Compound; Space group; Method; Remark; Result
Cu2O2F; I4/mmm; HSE06; -; computed band gap 0.06 eV
As1 Sc4 Te3; Cmmm, #65; r2SCAN; -; states at the Fermi level 0.54 per eV per atom
dirubidium rhodizonate; C2/m, #12; HSE06; -; "electronic permittivity 3.46; refractive index 1.86; birefringence 0.543; reflectance below the gap 0.090; electronic polarisability 10.5 Å³ per formula unit"
Al1 Zn3; Cmmm, #65; AM05; -; lowest optical phonon at the zone centre (negative if imaginary) 101.3 cm⁻¹
Au2 Hf2 Mg1; P4/mbm, #127; r2SCAN; -; "states at the Fermi level per eV per atom of its element (Hf 5d) 0.91; states at the Fermi level per eV per atom of its element (Au 5d) 0.091"
La2MnCo3As4; P-4m2; r2SCAN; -; "magnetisation 0.12 T; spin polarisation at Fermi level -5 %"
LaScCu2; P4/mmm; r2SCAN; -; "unscreened plasma energy of free electrons 4.89 eV; least unscreened plasma energy over polarisations 4.23 eV; lowest plasmon 11.92 eV; plasmonic quality −ε1/ε2 at 633 nm 0.17; sunlight absorbed by an opaque piece 39 %; daylight through a 10 nm film 33 %"
LaScZn2; Fm-3m; r2SCAN; -; "Curie temperature 34 K; mean field temperature 39 K; Curie Weiss temperature 39 K; magnon bandwidth 65 meV"
amorphous Ge35As31Te34; -; r²SCAN+rVV10; a learned potential made the glass; density 5.30 g/cm³
Al1 Ga1 Ni6; P4/mmm, #123; r2SCAN; -; "colour CIELAB (L*) 86; colour CIELAB (a*) -2; colour CIELAB (b*) 4; colour CIELAB (C*) 5"
K2 Mn1 O12 P4; Cc, #9; r²SCAN+U; -; "energy above hull 0.0 meV/atom; density 2.78 g/cm³"
Cd1 Mg1 Pb2 Rb4; C2/m, #12; r2SCAN; -; "field gradient Vzz (Rb) -2.35 ×10²¹ V/m²; field gradient's asymmetry (Rb) 0.40; quadrupole coupling size (Rb) 7.59 MHz; highest NQR line (Rb) 3.90 MHz; field gradient Vzz (Mg) -3.73 ×10²¹ V/m²; field gradient's asymmetry (Mg) 0.17"